At the DFT-HSE06 level, Tl₂PdSe₂ in Immm, #71 shows a calculated least direct gap of 0.73 eV. At the HSE06+D3 level, CdAlCl₄ in P1̄, #2 shows a calculated least direct gap of 4.11 eV, a density of 2.91 g/cm³ and an energy above competing phases of 27 meV/atom. According to r2SCAN+rVV10, NaSr₆N₃I₄ in R3̄m, #166 has a calculated least direct gap of 2.24 eV. According to DFT-HSE06, BaIn₂GeTe₆ in I422, #97 has a calculated least direct gap of 1.31 eV. According to DFT-HSE06, Cs₅(N₃)Se₂ in I4/mcm, #140 has a calculated least direct gap of 1.92 eV. According to r2SCAN+U, VWF₆ in R3̄, #148 has a calculated least direct gap of 0.63 eV. According to DFT-HSE06, Cu₂BeSiSe₄ in I4̄, #82 has a calculated least direct gap of 2.44 eV, a density of 5.02 g/cm³ and an energy above competing phases of -15 meV/atom. At the DFT-HSE06 level, berlinite-type boron phosphate shows a calculated least direct gap of 9.49 eV. At the DFT-HSE06 level, Li₂ZnGeSe₄ in I4̄, #82 shows a calculated least direct gap of 2.95 eV. When Li2ZnGeSe4 (monoclinic, Pc) is measured, the band gap is 2.5 eV (approximate value). According to DFT-PBE, platinum trifluoride in R3̄, #148 has a calculated least direct gap of 0.46 eV. At the DFT-HSE06 level, strontium hydride fluoride in P6̄2m, #189 shows a calculated least direct gap of 4.92 eV. At the DFT-HSE06 level, sodium orthovanadate in P4̄3m, #215 shows a calculated least direct gap of 5.77 eV. At the DFT-PBE level, Sr3BiBO3 in P63/mmc shows a calculated least direct gap of 1.71 eV. At the DFT-HSE06 level, RaAg₂S₂ in I4₁/amd, #141 shows a calculated least direct gap of 3.17 eV. At the DFT-HSE06 level, RbNaTl2Te4 in I422 shows a calculated least direct gap of 0.84 eV. At the DFT-HSE06 level, Mg2RhH5 in P4/nmm shows a calculated least direct gap of 2.50 eV.